DFT results

* SrCa2Pd2Pt7 (R-3m): DFT (r2SCAN) ΔE_hull 0.0 meV per atom, energy of cohesion 5.32 eV/atom, DOS at the Fermi level 0.48 per eV per atom, Sommerfeld parameter γ from the bare DOS at E_F 13.7 mJ/(mol K²), ρ 13.02 g/cm^3, formation enthalpy with spin-orbit coupling -0.809 eV/atom
* BaRh(PO4)2 (C2/m): DFT (r2SCAN) Cv (T = 50 K) 36 J/(mol K), Cv (T = 100 K) 85 J/(mol K), Cv (T = 200 K) 156 J/(mol K), Cv (T = 298 K) 200 J/(mol K), Cv (T = 600 K) 262 J/(mol K), Cv (T = 1000 K) 284 J/(mol K)
* CoPd2Sb8 (P-1): PBEsol+DMFT γ 11.85 mJ/(mol K²)
* ScAu2In (P4/mmm): DFT (r2SCAN) ΔE_hull 85 meV per atom, energy of cohesion 3.94 eV/atom, DOS at the Fermi level 0.38 per eV per atom, Sommerfeld parameter γ from the bare DOS at E_F 3.52 mJ/(mol K²), ρ 11.64 g/cm^3, formation enthalpy with spin-orbit coupling -0.629 eV/atom
* Ca8Pt2Ge (Cm): DFT (r2SCAN) ΔE_hull 107 meV per atom, energy of cohesion 3.46 eV/atom, DOS at the Fermi level 0.48 per eV per atom, Sommerfeld parameter γ from the bare DOS at E_F 12.3 mJ/(mol K²), ρ 3.93 g/cm^3, formation enthalpy with spin-orbit coupling -0.546 eV/atom
* X2-Lu2SiO5: DFT (r2SCAN) vibrational entropy at 50 K 12.8 J/(mol K), vibrational entropy at 100 K 43.2 J/(mol K), vibrational entropy at 200 K 104.8 J/(mol K), vibrational entropy at 298 K 156.0 J/(mol K), vibrational entropy at 600 K 270.4 J/(mol K), vibrational entropy at 1000 K 365.6 J/(mol K)
* BaSrInO3Cl (P4/nmm): a learned potential, harmonic, on a structure that the potential relaxed and DFT didn't upper-to-lower edge frequency ratio of the lowest phonon band gap (machine-learning potential, 1 if no gap) 1.02, zero-point vibrational energy (ZPVE) from a machine-learning interatomic potential 43.7 meV per atom, harmonic lattice entropy at 298 K from ML force field phonons 203.0 J/(mol K)
* Cu2Co3O4 (Pca21): PET-OMat, harmonic, at constant volume, on a structure that the potential relaxed and DFT didn't harmonic heat capacity at 298 K by a learned potential 187.2 J/(mol K)
* Li2RhGa (F-43m): PBEsol+DMFT γ 3.156 mJ/(mol K²)
* Sr4PdPt (P4/mmm): DFT (r2SCAN) ΔE_hull 28 meV per atom, energy of cohesion 3.39 eV/atom, DOS at the Fermi level 0.15 per eV per atom, Sommerfeld parameter γ from the bare DOS at E_F 2.16 mJ/(mol K²), ρ 5.34 g/cm^3, formation enthalpy with spin-orbit coupling -0.547 eV/atom
* AcRhPbO (P4/nmm): DFT (r2SCAN) ΔE_hull 0.0 meV per atom, energy of cohesion 5.44 eV/atom, DOS at the Fermi level 0.15 per eV per atom, Sommerfeld parameter γ from the bare DOS at E_F 1.36 mJ/(mol K²), ρ 10.3 g/cm^3, formation enthalpy with spin-orbit coupling -1.789 eV/atom
* CaRuRhGe2 (I-4m2): DFT (r2SCAN) ΔE_hull 0.0 meV per atom, energy of cohesion 5.05 eV/atom, DOS at the Fermi level 0.46 per eV per atom, Sommerfeld parameter γ from the bare DOS at E_F 5.40 mJ/(mol K²), ρ 7.20 g/cm^3
* Pb2O(SO4) (C2/m): DFT (r2SCAN) Cv (T = 50 K) 59.2 J/(mol K), Cv (T = 100 K) 90.4 J/(mol K), Cv (T = 200 K) 124.8 J/(mol K), Cv (T = 298 K) 147.2 J/(mol K), Cv (T = 600 K) 179.2 J/(mol K), Cv (T = 1000 K) 191.2 J/(mol K) [expt.: heat capacity 150.16 J/(mol K) (298 K)]
* KBeMnTe3 (Cmcm): r2SCAN+rVV10 ΔE_hull 61 meV per atom, energy of cohesion 3.29 eV/atom, DOS at the Fermi level 0.44 per eV per atom, Sommerfeld parameter γ from the bare DOS at E_F 6.24 mJ/(mol K²), ρ 4.81 g/cm^3, formation enthalpy with spin-orbit coupling -0.651 eV/atom
* Gd2YMg3RhIr2 (Amm2): DFT (r2SCAN) ΔE_hull 0.0 meV per atom, energy of cohesion 4.78 eV/atom, DOS at the Fermi level 0.45 per eV per atom, Sommerfeld parameter γ from the bare DOS at E_F 9.54 mJ/(mol K²), ρ 8.61 g/cm^3, formation enthalpy with spin-orbit coupling -0.652 eV/atom
* Nd2ScSi2 (P4/mbm): DFT (r2SCAN) ΔE_hull 0.0 meV per atom, DOS at the Fermi level 0.59 per eV per atom, Sommerfeld parameter γ from the bare DOS at E_F 6.95 mJ/(mol K²), ρ 5.35 g/cm^3, total mag. moment w/o 4f contribution 0.45 μB per formula unit
* ErTiSi (P4/nmm), (1 0 0) surface, 4.0 Å film: PBEsol+DMFT γ 24.348 mJ/(mol K²)
* AgPdRhO4 (Imma): DFT (r2SCAN) vibrational entropy at 50 K 12.6 J/(mol K), vibrational entropy at 100 K 38.5 J/(mol K), vibrational entropy at 200 K 91.0 J/(mol K), vibrational entropy at 298 K 138.6 J/(mol K), vibrational entropy at 600 K 243.6 J/(mol K), vibrational entropy at 1000 K 329.0 J/(mol K)
* Ti3VC4 (Cmmm): DFT (r2SCAN) isobaric heat capacity at 300 K 141.6 J/(mol K), heat capacity per unit mass at 300 K 0.584 kJ/(kg K), electronic specific heat C_el 1.6 J/(mol K)
* Zr2TiIn2 (C2/m): DFT (r2SCAN) ΔE_hull 73 meV per atom, energy of cohesion 4.45 eV/atom, DOS at the Fermi level 0.46 per eV per atom, Sommerfeld parameter γ from the bare DOS at E_F 5.35 mJ/(mol K²), ρ 7.11 g/cm^3
* Ba6Te3SeS2 (C2/m): r2SCAN+rVV10 vibrational entropy at 50 K 97 J/(mol K), vibrational entropy at 100 K 244 J/(mol K), vibrational entropy at 200 K 431 J/(mol K), vibrational entropy at 298 K 547 J/(mol K), vibrational entropy at 600 K 754 J/(mol K), vibrational entropy at 1000 K 906 J/(mol K)
* Y3Pt12Sb (P4/mmm): DFT (r2SCAN) ΔE_hull 35 meV per atom, energy of cohesion 6.03 eV/atom, DOS at the Fermi level 0.52 per eV per atom, Sommerfeld parameter γ from the bare DOS at E_F 19.8 mJ/(mol K²), ρ 16.63 g/cm^3, formation enthalpy with spin-orbit coupling -0.796 eV/atom
* La4Rh3 (I-43d): DFT (r2SCAN) vibrational entropy at 50 K 79.1 J/(mol K), vibrational entropy at 100 K 174.3 J/(mol K), vibrational entropy at 200 K 288.4 J/(mol K), vibrational entropy at 298 K 356.3 J/(mol K), vibrational entropy at 600 K 477.4 J/(mol K), vibrational entropy at 1000 K 566.3 J/(mol K)
* PtGeTe4 (C2/m): r2SCAN+rVV10 ΔE_hull 53 meV per atom, energy of cohesion 3.57 eV/atom, DOS at the Fermi level 0.35 per eV per atom, Sommerfeld parameter γ from the bare DOS at E_F 4.92 mJ/(mol K²), ρ 8.26 g/cm^3, formation enthalpy with spin-orbit coupling -0.191 eV/atom